Within DFT-r2SCAN, ScZnSn (P63/mmc) is found to have an energy above the convex hull of 0.0 meV/atom, an atomisation energy per atom of 3.43 eV per atom, a D(EF) of 0.18 per eV per atom, a Sommerfeld constant without mass enhancement of 1.32 mJ/(mol K²), a theoretical density of 6.16 g/cc and a formation energy with SOC of -0.509 eV per atom. Within r2SCAN+rVV10, BiBaNa (P-62m) is found to have a molar heat capacity at constant volume at 50 K of 43.8 J/(mol K), a molar heat capacity at constant volume at 100 K of 63.6 J/(mol K), a molar heat capacity at constant volume at 200 K of 71.7 J/(mol K), a molar heat capacity at constant volume at 298 K of 73.5 J/(mol K), a molar heat capacity at constant volume at 600 K of 74.4 J/(mol K) and a molar heat capacity at constant volume at 1000 K of 74.7 J/(mol K). GaRu5W2B2 (P4/mbm) was studied in DFT-r2SCAN, where its energy above the convex hull equals 0.0 meV/atom, its atomisation energy per atom equals 6.59 eV per atom, its D(EF) equals 0.23 per eV per atom, its Sommerfeld constant without mass enhancement equals 5.4 mJ/(mol K²), its theoretical density equals 12.93 g/cc and its formation energy with SOC equals -0.314 eV per atom. Within PBEsol+DMFT, Zn2TiHf (P4mm) is found to have a Sommerfeld constant of 9.980 mJ/(mol K²). Within PET-OMAD-S (machine-learned potential), Al2B3N4P (Imm2) is found to have a lowest q = 0 optical phonon frequency ν_opt (minus sign if imaginary) of 198.5 cm⁻¹, an average linear CTE at 300 K of 3.230 ×10⁻⁶ K⁻¹, an average Grüneisen parameter at 300 K of 0.843, a constant-pressure heat capacity at 300 K of 138.2 J/(mol K) and a third-law entropy at 298.15 K of 92.24 J/(mol K). Within DFT-r2SCAN, solid PtSn is found to have a relative volume change upon formation from the pure elements of -5.33 %, a formation energy (E_form) of -129.2 kJ/mol, an energy relative to the lowest-energy decomposition products of -24 kJ/mol, a Young's modulus of 133 GPa, a bulk modulus of 145 GPa and an isotropic shear modulus G of 49 GPa. Pd5RhLa6 (Immm) was studied in DFT-r2SCAN, where its energy above the convex hull equals 78 meV/atom, its atomisation energy per atom equals 4.89 eV per atom, its D(EF) equals 0.71 per eV per atom, its Sommerfeld constant without mass enhancement equals 20.0 mJ/(mol K²) and its theoretical density equals 8.34 g/cc. Mn6Nb5Ti (Immm) was studied in DFT-r2SCAN, where its atomisation energy per atom equals 4.70 eV per atom, its D(EF) equals 0.33 per eV per atom, its Sommerfeld constant without mass enhancement equals 9.2 mJ/(mol K²) and its theoretical density equals 8.33 g/cc. Within PBEsol+DMFT, MnRuSi2 (P21) (on the lattice of MnFeSi2) is found to have a Sommerfeld constant of 11.708 mJ/(mol K²). Within PBEsol+DMFT, PbVO3 (P4/mmm) is found to have a Sommerfeld constant of 8.125 mJ/(mol K²). Within PBEsol+DMFT, CuPtCo (P4mm) is found to have a Sommerfeld constant of 48.60 mJ/(mol K²). Within r2SCAN with the coupling to phonons, tetragonal MoB is found to have a γ (r2SCAN) of 2.03 mJ/(mol K²). In the lab, MoB (phase not stated) shows a Sommerfeld coefficient of 2.32 mJ/(mol K²). Within PBEsol+DMFT, tistarite (Ti2O3) is found to have a Sommerfeld constant of 7.355 mJ/(mol K²). PbSi7 (Cmm2) was studied in DFT-PBEsol, where its lowest q = 0 optical phonon frequency ν_opt (minus sign if imaginary) equals 58.28 cm⁻¹, its average linear CTE at 300 K equals 2.087 ×10⁻⁶ K⁻¹, its average Grüneisen parameter at 300 K equals 0.299, its constant-pressure heat capacity at 300 K equals 168.72 J/(mol K) and its third-law entropy at 298.15 K equals 207.28 J/(mol K). Ba4InO2 (Ima2) was studied in r2SCAN+rVV10, where its energy above the convex hull equals 61 meV/atom, its atomisation energy per atom equals 4.24 eV per atom, its D(EF) equals 0.25 per eV per atom, its Sommerfeld constant without mass enhancement equals 4.13 mJ/(mol K²) and its theoretical density equals 5.28 g/cc. the Co2Si3 (0001) surface (P-3m1) (9.3 Å film) was studied in PBEsol+DMFT, where its Sommerfeld constant equals 8.700 mJ/(mol K²). Zn6Cu6Y (Immm) was studied in DFT-r2SCAN, where its energy above the convex hull equals 20 meV/atom, its atomisation energy per atom equals 2.99 eV per atom, its D(EF) equals 0.39 per eV per atom, its Sommerfeld constant without mass enhancement equals 12.1 mJ/(mol K²) and its theoretical density equals 7.93 g/cc. VO2 (Pa-3) (on the lattice of SnO2) was studied in PBEsol+DMFT, where its Sommerfeld constant equals 119.40 mJ/(mol K²). Within PBEsol+DMFT, WRuAl (P3112) (on the lattice of WCuAl) is found to have a Sommerfeld constant of 5.391 mJ/(mol K²). Within PBEsol+DMFT, GaNi3Co4 (I4/mmm) (on the lattice of Pt4Ni3Ga) is found to have a Sommerfeld constant of 384.48 mJ/(mol K²). Within PBEsol+DMFT, Ti2Zr4BSb2 (Amm2) is found to have a Sommerfeld constant of 7.569 mJ/(mol K²). glassy Ge0.12Si0.08Te0.8 was studied in r2SCAN+rVV10 (remark: a learned potential made the glass), where its phonon entropy at 300 K equals 5.74 k_B per atom and its zero-point vibrational energy equals 21.1 meV/atom. TbTlSe2 (R-3m) was studied in r2SCAN+rVV10, where its molar heat capacity at constant volume at 50 K equals 53.2 J/(mol K), its molar heat capacity at constant volume at 100 K equals 82.0 J/(mol K), its molar heat capacity at constant volume at 200 K equals 94.8 J/(mol K), its molar heat capacity at constant volume at 298 K equals 97.2 J/(mol K), its molar heat capacity at constant volume at 600 K equals 99.2 J/(mol K) and its molar heat capacity at constant volume at 1000 K equals 99.6 J/(mol K). glassy Al0.82Y0.18O1.5 was studied in r2SCAN+rVV10 (remark: a learned potential made the glass), where its phonon entropy at 300 K equals 1.76 k_B per atom and its zero-point vibrational energy equals 85.8 meV/atom. Al6Au2Ca2Si3 (I4mm) was studied in DFT-r2SCAN, where its energy above the convex hull equals 57 meV/atom, its atomisation energy per atom equals 4.01 eV per atom, its D(EF) equals 0.29 per eV per atom, its Sommerfeld constant without mass enhancement equals 8.8 mJ/(mol K²), its theoretical density equals 4.87 g/cc and its formation energy with SOC equals -0.448 eV per atom. Within DFT-r2SCAN, Zn15Cu2Sr2 (R-3m) is found to have an energy above the convex hull of 55 meV/atom, an atomisation energy per atom of 1.93 eV per atom, a D(EF) of 0.33 per eV per atom, a Sommerfeld constant without mass enhancement of 14.8 mJ/(mol K²) and a theoretical density of 6.91 g/cc. Within DFT-r2SCAN, In2IrLa5 (Pbam) is found to have an energy above the convex hull of 2 meV/atom, an atomisation energy per atom of 4.57 eV per atom, a D(EF) of 0.94 per eV per atom, a Sommerfeld constant without mass enhancement of 17.68 mJ/(mol K²), a theoretical density of 7.16 g/cc and a formation energy with SOC of -0.621 eV per atom. amorphous Ga24Se76 was studied in r2SCAN+rVV10 (remark: a learned potential made the glass), where its phonon entropy at 300 K equals 4.90 k_B per atom and its zero-point vibrational energy equals 26.7 meV/atom. Within DFT-r2SCAN, Pd3NiCa2As4 (P-4m2) is found to have an energy above the convex hull of 66 meV/atom, an atomisation energy per atom of 3.99 eV per atom, a D(EF) of 0.45 per eV per atom, a Sommerfeld constant without mass enhancement of 10.7 mJ/(mol K²) and a theoretical density of 6.80 g/cc. CuAsN2 (C2) was studied in PBEsol+DMFT, where its Sommerfeld constant equals 7.928 mJ/(mol K²). Within DFT-r2SCAN, Sr3Ga3Ge2NbO14 (P321) is found to have a lattice vibrational entropy at 50 K of 37 J/(mol K), a lattice vibrational entropy at 100 K of 133 J/(mol K), a lattice vibrational entropy at 200 K of 327 J/(mol K), a lattice vibrational entropy at 298 K of 483 J/(mol K), a lattice vibrational entropy at 600 K of 826 J/(mol K) and a lattice vibrational entropy at 1000 K of 1104 J/(mol K). Within PBEsol+DMFT, VLiSe2 (P-3m1) (at 4 GPa) is found to have a Sommerfeld constant of 15.244 mJ/(mol K²).